UppASD on a fit to orders in HSE06 run on SrFeSbO5 (space group C2/c) finished: Néel temperature TN adopted in atomistic spin dynamics (ASD) = 58 K